Simulation summary

NbMoNi4Si6 (Pm) by MS-B86bl => unit-cell volume 166.1 Å³, number of atoms in the cell 12
Sr3CaAg8Al8 (I4mm) by PBEsol => unit-cell volume 843.8 Å³, number of formula units Z 2